Computed values

We ran r2SCAN meta-GGA on vanadium digermanide (space group P6_222) and found that its root mean square atomic displacement (V, ∥ c, 298 K) is 0.062 Å, its r.m.s. amplitude of thermal vibration of V transverse to the c-axis at T = 298 K is 0.062 Å, its root mean square atomic displacement (Ge, ∥ c, 298 K) is 0.064 Å and its r.m.s. amplitude of thermal vibration of Ge transverse to the c-axis at T = 298 K is 0.071 Å.
When Ba6Rh2PtAu (space group R3) is calculated with r2SCAN meta-GGA, the number of electrons in occupied 5p states per Ba atom is 6.0, the centroid of the occupied Ba 5p PDOS (E_F = 0) is -13.86 eV, the number of electrons in occupied 4d states per Rh atom is 9.1, the centroid of the occupied Rh 4d PDOS (E_F = 0) is -1.53 eV, the number of electrons in occupied 5d states per Pt atom is 9.5 and the centroid of the occupied Pt 5d PDOS (E_F = 0) is -2.79 eV.
When a-Al26.8Y9.9Si2.8O60.6 is calculated with r²SCAN with HSE06's shift (remark: a learned potential made the glass), the calculated band gap energy by the Tauc method is 6.082 eV and the refractive index at a wavelength of 633 nm is 1.743.
When Cs3AgHg2F9 (space group P-3m1) is calculated with HSE06 hybrid DFT, the calculated band gap is 0.0 eV.
We ran r²SCAN+U on Pb3Mn5V2O16 (space group P-3m1) and found that its number of electrons in occupied 3d states per V atom is 2.9, its barycentre of the filled part of the V 3d band referenced to the valence band edge E_v is -4.44 eV, its number of electrons in occupied 2p states per O atom is 4.9 and its barycentre of the filled part of the O 2p band referenced to the valence band edge E_v is -3.82 eV.
We ran TM on a neutral Se vacancy (site 1 of 6) in TaSn3S2Se6 (space group P3m1) (48-atom cell, from the pure elements) (remark: doubtful: it includes the strain energy of another functional's geometry) and found that its formation energy E_f is 1.9 eV.
We ran HSE06 hybrid DFT on ScZrRhCu (space group F-43m) (+1.5% biaxial strain in the (001) plane) and found that its calculated band gap is 0.0 eV.
We ran r2SCAN meta-GGA on KLaP2S6 (space group P2_1/c) and found that its K a-axis RMS displacement at 298 K is 0.164 Å, its √⟨u_b²⟩ of K at 298 K is 0.159 Å, its root mean square atomic displacement (K, ∥ c, 298 K) is 0.155 Å, its La a-axis RMS displacement at 298 K is 0.111 Å, its √⟨u_b²⟩ of La at 298 K is 0.108 Å and its root mean square atomic displacement (La, ∥ c, 298 K) is 0.100 Å.
When CuCrHfS4 (space group P2) is calculated with r2SCAN meta-GGA, the cell volume per atom is 19 A^3/atom.
We ran r2SCAN meta-GGA on CaTaIr (space group P4/nmm) and found that its wavelength of the dip in R(λ) is 410 nm and its reflectance at the dip is 31 %.
We ran PET-OMAD-S (machine-learned potential) on Ta5V2 (space group R-3m) and found that its B_0 is 173 GPa.
When the (121) surface of TmRhO3 (space group Pnma) is calculated with r²SCAN+rVV10, the surface energy γ is 2.2 J/m².
When Chevrel-phase LaMo6Se8 is calculated with r2SCAN meta-GGA, the formation energy per atom is -0.9 eV atom⁻¹.
We ran r2SCAN meta-GGA on TiCr5Ga2 (space group P-4m2) (at 600 K) (remark: metallic, and in good metals electrons carry most of the heat; the lattice part leaves out scattering by electrons, so may be too high) and found that its κ_L along a is 6.0 W m⁻¹ K⁻¹, its lattice thermal conductivity along the b axis is 6.0 W m⁻¹ K⁻¹ and its lattice part of the thermal conductivity along c is 5.3 W m⁻¹ K⁻¹.
When orthorhombic samarium aluminate is calculated with optB88-vdW, the polycrystalline shear modulus G is 116 GPa, the isotropic Young's modulus is 289 GPa, the Poisson coefficient ν in the isotropic approximation is 0.245, the elastic stiffness constant C11 is 292 GPa, the elastic stiffness constant C12 is 105 GPa and the elastic stiffness constant C13 is 110 GPa. Measurements on SmAlO3 (Pnma) find a shear modulus of 123 GPa (perovskite, isotropic aggregate).
We ran r2SCAN meta-GGA on Ca2MgAsP (space group Cmc2_1) and found that its B_0 is 51 GPa.
We ran r²SCAN + SOC on holes in Hg4Se3S (space group Pmn21) (remark: The undoped crystal's own electrons and holes change the coefficient by 10 μV/K or more up to 10¹⁹ per cm³ at 300 K, up to 10²⁰ at 600 K and up to 10²⁰ at 900 K, and the second set's often at heavier doping and lower temperature too. Those values, of which some even have their sign reversed, hang on the gap, and on giving electrons and holes the same relaxation time. r2SCAN usually makes a gap too narrow. HSE06 gives these bands a gap of 0.01 eV) and found that its S at carrier concentration 1e+18 cm⁻³ and T = 900 K is -61 μV K⁻¹, its S at carrier concentration 1e+19 cm⁻³ and T = 900 K is -41 μV K⁻¹, its S at carrier concentration 1e+20 cm⁻³ and T = 900 K is 144 μV K⁻¹ and its S at carrier concentration 1e+21 cm⁻³ and T = 900 K is 118 μV K⁻¹.
When CdNi2F6 (space group P4_2/mnm) is calculated with r²SCAN+U, the T_N is 59 K, the mean-field critical temperature is 90 K, the Weiss temperature θ_W is -93 K, the magnon band width is 24 meV, the speed of the fastest magnons is 7.8 km s⁻¹ and the slowest spin-wave velocity v_sw is 6.0 km s⁻¹.
When HoMn6Ge6 (space group P6/mmm) is calculated with r2SCAN meta-GGA (remark: 4f moments left out), the d ln M/d ln V is 1.02 and the B is 134 GPa.
We ran TPSS on Ba2PbTe3 (space group P-3m1) (+2% biaxial strain in the (0001) plane, other dimensions held) and found that its hole effective mass m_h* harmonically averaged over directions is 1.167 m₀.
We ran r2SCAN meta-GGA on Hf4InAl (space group P-6m2) (on the lattice of Sc4InAl) and found that its electron-phonon resistivity at 300 K is 69 uOhm cm.
When Sr2H2S (space group P-3m1) is calculated with HSE06 hybrid DFT, the calculated band gap is 2.9 eV.
When SnGe5 (space group P2_1/m) (+0.5% biaxial strain in the (001) plane) is calculated with v2-sregTM, the D(E) averaged from about 0.4 eV below to about 0.4 eV above E_F is 0.057 states/eV per atom.
When Fe2Ni5Ga (space group Fmmm) is calculated with r2SCAN meta-GGA, the imaginary part of the interband dielectric function at 3 eV is 13 and the imaginary part of the interband dielectric function at 5 eV is 5.7.